First-principles data

Within r2SCAN+U shifted to the HSE06 gap, Rb2NaFeF6 (Fm-3m) is found to have a direct absorption onset at α = 10 μm⁻¹ of 6.45 eV, an optical absorption coefficient for vertical transitions at a wavelength of 589 nm of 0.00 per μm and an ideal PCE at 0.5 μm absorber thickness (direct transitions only) of 0.0 %.